- PdRu2O4 (Pm): r²SCAN highest magnetic moment on any atom 0.79 Bohr magnetons, spontaneous magnetization 0.04 T, magnitude of the spin polarisation P at the Fermi energy 18 %
- VH (vanadium monohydride) (Cccm): r²SCAN highest magnetic moment on any atom 1.13 Bohr magnetons, spontaneous magnetization 0.00 T, magnitude of the spin polarisation P at the Fermi energy 0.00 %, ferromagnetic stabilization energy relative to the lowest competing magnetic order -75.9 meV per magnetic atom
- CsVF3 (R-3m): r2SCAN+U highest magnetic moment on any atom 2.31 Bohr magnetons, spontaneous magnetization 0.00 T, ferromagnetic stabilization energy relative to the lowest competing magnetic order -44 meV per magnetic atom
- Sm5Zn (Cmcm): r²SCAN (remark: 4f moments left out) highest magnetic moment on any atom 0.10 Bohr magnetons, spontaneous magnetization 0.00 T, magnitude of the spin polarisation P at the Fermi energy 0.00 %, ferromagnetic stabilization energy relative to the lowest competing magnetic order -9 meV per magnetic atom
- V2WCo (P4/mmm): r²SCAN highest magnetic moment on any atom 1.53 Bohr magnetons, spontaneous magnetization 0.29 T, magnitude of the spin polarisation P at the Fermi energy 36 %, ferromagnetic stabilization energy relative to the lowest competing magnetic order 7 meV per magnetic atom
- ScHgB (R-3m): r²SCAN (remark: the magnetic order is undecided) highest magnetic moment on any atom 0.05 Bohr magnetons, spontaneous magnetization 0.03 T, magnitude of the spin polarisation P at the Fermi energy 1 %, ferromagnetic stabilization energy relative to the lowest competing magnetic order 0.0 meV per magnetic atom
- La2GaTe (Cmcm): r2SCAN+rVV10 highest magnetic moment on any atom 0.12 Bohr magnetons, spontaneous magnetization 0.00 T, magnitude of the spin polarisation P at the Fermi energy 0.00 %, ferromagnetic stabilization energy relative to the lowest competing magnetic order -6 meV per magnetic atom
- VO(SeO3) (vanadyl selenite) (P2_1/c): r²SCAN highest magnetic moment on any atom 0.69 Bohr magnetons, spontaneous magnetization 0.00 T, ferromagnetic stabilization energy relative to the lowest competing magnetic order -1 meV per magnetic atom
- K3Ca(BO3)2 (P-3m1): r²SCAN (remark: the magnetic order is undecided) highest magnetic moment on any atom 0.11 Bohr magnetons, spontaneous magnetization 0.06 T
- OsVO4 (Cmmm): r2SCAN+U highest magnetic moment on any atom 1.14 Bohr magnetons, spontaneous magnetization 0.00 T, magnitude of the spin polarisation P at the Fermi energy 0.00 %, ferromagnetic stabilization energy relative to the lowest competing magnetic order -11 meV per magnetic atom
- BaCo2Nb2O8 (I4_1/acd): r2SCAN+U highest magnetic moment on any atom 2.60 Bohr magnetons, spontaneous magnetization 0.00 T, ferromagnetic stabilization energy relative to the lowest competing magnetic order -7 meV per magnetic atom
- ThCoNiH2 (P6_3/mmc): r²SCAN highest magnetic moment on any atom 1.03 Bohr magnetons, spontaneous magnetization 0.00 T, magnitude of the spin polarisation P at the Fermi energy 0.00 %, ferromagnetic stabilization energy relative to the lowest competing magnetic order -26 meV per magnetic atom